Computed values

| Crystal | Space group | Case | Functional | Remark | Result | experiment |
|---|---|---|---|---|---|---|
| Ni$_{5}$Co$_{2}$ | C2/c | - | DFT (r2SCAN) | - | mass density 9.23 g cm⁻³; energy of cohesion 4.66 eV per atom; density of states at the Fermi level 1.10 per eV per atom | - |
| Ge$_{2}$S$_{3}$F$_{2}$ | P2$_{1}$/c | - | DFT (r2SCAN) | - | mass density 2.93 g cm⁻³; ΔE vs. competing phases -5 meV per atom; energy of cohesion 3.79 eV per atom | - |
| NbSnF$_{6}$ | P$\bar{3}$ | - | r²SCAN+rVV10 | - | mass density 4.37 g cm⁻³; ΔE vs. competing phases 40 meV per atom; energy of cohesion 4.90 eV per atom; density of states at the Fermi level 0.00 per eV per atom | - |
| Al$_{15}$Ga$_{3}$Cu$_{2}$La$_{5}$ | I4mm | - | DFT (r2SCAN) | - | mass density 4.71 g cm⁻³ | - |
| amorphous Ni$_{57}$Zr$_{35}$Si$_{8}$ alloy (at.%) | - | - | DFT (r2SCAN) | a learned potential made the glass | ρ 7.635 g cm⁻³; formation energy per atom (E$_{form}$) -0.414 eV per atom | - |
| Zn$_{3}$Hg$_{2}$Mg$_{3}$S$_{8}$ | P3m1 | - | hybrid DFT (HSE06) | - | mass density 4.287 g cm⁻³; ⟨d$_{NN}$⟩ 2.413 Å; a 3.984 Å; c lattice constant 26.11 Å; mean Mg-site bond distance (CN = 4) 2.438 Å | - |
| MoBiSbSe$_{5}$ | R3m | - | r²SCAN+rVV10 | - | mass density 6.83 g cm⁻³; ΔE vs. competing phases 229 meV per atom; energy of cohesion 3.39 eV per atom; density of states at the Fermi level 0.13 per eV per atom | - |
| L12 Ru$_{3}$Nb | Pm$\bar{3}$m | under uniaxial strain of +2.4% in the [110] direction | DFT (r2SCAN) | - | mass density 11.20 g cm⁻³; ⟨d$_{NN}$⟩ 2.737 Å; shortest Nb–X distance (X in the first shell) 2.737 Å; maximum distance from Nb to its first-shell neighbors 2.806 Å; average transverse strain -0.708 % | - |
| Ga$_{2}$CoMg | I4/mmm | - | DFT (r2SCAN) | - | mass density 6.48 g cm⁻³; ΔE vs. competing phases 231 meV per atom; energy of cohesion 3.02 eV per atom; density of states at the Fermi level 0.41 per eV per atom | - |
| Ga$_{3}$SrGe | I4mm | - | DFT (LDA) | - | mass density 6.04 g cm⁻³; ΔE vs. competing phases 30 meV per atom; density of states at the Fermi level 0.25 per eV per atom | - |
| PtCoNbSi$_{2}$ | I$\bar{4}$m2 | - | DFT (r2SCAN) | - | mass density 9.592 g cm⁻³; ⟨d$_{NN}$⟩ 2.414 Å; a 3.692 Å; c lattice constant 10.24 Å; mean Pt-site bond distance (CN = 4) 2.328 Å | - |
| wolframite-type WMgO$_{4}$ | P2/c | - | r²SCAN+U | - | mass density 6.89 g cm⁻³; ΔE vs. competing phases -100 meV per atom | density = 6.89 g/cm³ |
| InAgSe$_{2}$ | Fd$\bar{3}$m | - | DFT (r2SCAN) | - | mass density 7.011 g cm⁻³; ⟨d$_{NN}$⟩ 2.808 Å; a 11.30 Å | InAgSe2 (chalcopyrite, I-42d): density = 5.81 g/cm³ (X-ray) |
| Sc$_{3}$S$_{4}$ | I4/mmm | - | DFT (r2SCAN) | - | mass density 3.17 g cm⁻³; ΔE vs. competing phases 49 meV per atom; energy of cohesion 5.58 eV per atom; density of states at the Fermi level 0.26 per eV per atom | - |
| SnBa$_{2}$SbS$_{5}$ | Cmc2$_{1}$ | - | r²SCAN+rVV10 | - | mass density 4.58 g cm⁻³ | - |
| Y5Ge6 | Cmmm | - | DFT (r2SCAN) | - | mass density 5.95 g cm⁻³ | - |
| amorphous Co82B12Ta6 | - | - | DFT (r2SCAN) | a learned potential made the glass | ρ 9.43 g cm⁻³ | - |
| a-Sn$_{8}$Se$_{92}$ (at.%) | - | - | r²SCAN+rVV10 | a learned potential made the glass | ρ 4.375 g cm⁻³; modulus of elasticity in tension 13.514 GPa; CN_avg 2.167; average bond length 2.425 Å; formation energy per atom (E$_{form}$) 0.004 eV per atom | - |
| Ta$_{7}$IrNdK$_{7}$O$_{24}$ | P1 | - | r²SCANh | - | mass density 7.45 g cm⁻³ | - |
| SnMoO4 | P213 | - | r²SCAN+rVV10 | - | mass density 4.96 g cm⁻³; energy of cohesion 5.39 eV per atom | - |
| a-SnO$_{2}$–MgO–GeO$_{2}$ (60 mol% SnO$_{2}$, 24 mol% MgO, 16 mol% GeO$_{2}$) | - | - | r²SCAN+rVV10 | a learned potential made the glass | ρ 5.67 g cm⁻³ | - |
| a-Ge$_{34}$Sb$_{12}$Te$_{54}$ (at.%) | - | - | r²SCAN+rVV10 | a learned potential made the glass | ρ 5.62 g cm⁻³ | - |
| AuSbO$_{2}$ | P1 | - | r²SCAN+rVV10 | - | mass density 10.35 g cm⁻³; ΔE vs. competing phases 80 meV per atom; energy of cohesion 4.17 eV per atom; density of states at the Fermi level 0.10 per eV per atom | - |
| a-As$_{43}$Se$_{57}$ (at.%) | - | - | r²SCAN+rVV10 | a learned potential made the glass | ρ 4.436 g cm⁻³; modulus of elasticity in tension 15.4 GPa; CN_avg 2.43; average bond length 2.430 Å; formation energy per atom (E$_{form}$) -0.0301 eV per atom | - |
| RbLuYSbO6 | C2 | - | DFT (r2SCAN) | - | mass density 5.75 g cm⁻³; ΔE vs. competing phases 58 meV per atom; energy of cohesion 5.65 eV per atom | - |
| GaYC | Cmcm | - | vdW-DF-cx | - | mass density 6.01 g cm⁻³; ΔE vs. competing phases 102 meV per atom; density of states at the Fermi level 0.15 per eV per atom | - |
| a-Al$_{2}$O$_{3}$–Sc$_{2}$O$_{3}$–ZrO$_{2}$ (80.2 mol% Al$_{2}$O$_{3}$, 8.5 mol% Sc$_{2}$O$_{3}$, 11.3 mol% ZrO$_{2}$) | - | - | r²SCAN+rVV10 | a learned potential made the glass | ρ 3.442 g cm⁻³; modulus of elasticity in tension 158.133 GPa; average coordination number of the cations 4.824; average bond length 1.869 Å; formation energy per atom (E$_{form}$) -3.307 eV per atom | - |
| Cu$_{3}$TaPo$_{4}$ | P$\bar{4}$3m | - | r²SCAN+rVV10 | - | mass density 9.10 g cm⁻³; ΔE vs. competing phases 10 meV per atom; energy of cohesion 3.83 eV per atom | - |
| Ti$_{24}$Zn$_{11}$CaO$_{60}$ | Imm2 | - | DFT (r2SCAN) | - | mass density 3.72 g cm⁻³; ΔE vs. competing phases 116 meV per atom; energy of cohesion 5.98 eV per atom | - |
| Co$_{3}$Sc$_{2}$Si | P6$_{3}$/mmc | - | DFT (r2SCAN) | - | mass density 5.90 g cm⁻³; ΔE vs. competing phases 15 meV per atom; energy of cohesion 5.00 eV per atom; density of states at the Fermi level 0.68 per eV per atom | - |
| BaCa14La | P4/mmm | - | DFT (r2SCAN) | - | mass density 1.96 g cm⁻³ | - |
| hexagonal MoTe$_{2}$ | - | - | r²SCAN+rVV10 | - | mass density 7.57 g cm⁻³; ΔE vs. competing phases -79 meV per atom; energy of cohesion 3.98 eV per atom | density = 7.78 g/cm³ (hexagonal, powder, theoretical density from lattice constants), cohesive energy = 4.05 eV per atom (heats of formation) |